We ran MACE-MPA-0 (machine-learned potential) on orthorhombic Ag₃Cu₃Sn₂ intermetallic (space group Pmm2, No. 25) and found that its volume of the unit cell (Z = 1) is 136.7 Å³. When SrCaZr2O6 (space group Pmc21) is calculated with SevenNet-0 (machine-learned potential), the volume of the unit cell is 276.8 Å³, the number of formula units Z is 2 and the volume per atom is 13.84 Å³. We ran SevenNet-0 (machine-learned potential) on cubic YPtBi intermetallic (space group F-43m, No. 216) and found that its volume of the unit cell (12 atoms) is 307.7 Å³. We ran r2SCAN on tetragonal AsB₅N₄ (space group I-4, No. 82) and found that its volume of the unit cell (Z = 2) is 145.2 Å³ and its volume per atom is 7.260 Å³. When cubic Ho₄IrIn intermetallic (space group F-43m, No. 216) is calculated with r2SCAN, the volume of the unit cell (Z = 16) is 2476 Å³. When Sc2Fe (space group P-1) is calculated with r2SCAN, the volume of the unit cell (6 atoms) is 119.0 Å³. We ran PBEsol on tetragonal Ba₂TiSnO₆ (barium titanium tin oxide) (space group P4/mmm, No. 123) and found that its volume of the unit cell is 132.9 Å³ and its number of formula units Z is 1. When beta-O₂Pb is calculated with PBEsol, the volume of the unit cell is 85.29 Å³, the number of formula units Z is 2 and the volume per atom is 14.22 Å³.